We ran PBE+D3(BJ) on Mo3 S1 Se5 (Cm) and found that its cell volume is 347.6 Å³ and its number of atoms in the cell is 18. When C52H46S4 (P-1) is calculated with r2SCAN+rVV10, the unit cell volume (102 atoms) is 1052 Å³. We ran DFT-r2SCAN on F1 O1 Sc1 (I4₁md) and found that its conventional cell volume is 166.7 Å³ and its number of atoms in the cell is 12. We ran DFT-PBEsol on Na1 O1 (P-62m) and found that its volume of the unit cell (12 atoms) is 147.7 Å³ and its volume per atom is 12.31 Å³. When 2H-TaS₂ is calculated with rVV10, the unit cell volume (Z = 2) is 118.9 Å³. When B3 Ir1 Nb2 (P-3m1) is calculated with DFT-r2SCAN, the cell volume V (12 atoms) is 131.5 Å³. We ran PET-MAD-S 1.6 (machine-learned potential) on Y3RuSn3Ge2 (P-62m) and found that its volume of the conventional unit cell (9 atoms) is 200.2 Å³ and its volume per atom is 22.25 Å³. When F3 In1 Ta1 (P-3) is calculated with DFT-r2SCAN, the conventional cell volume is 573.9 Å³ and the number of formula units Z is 6.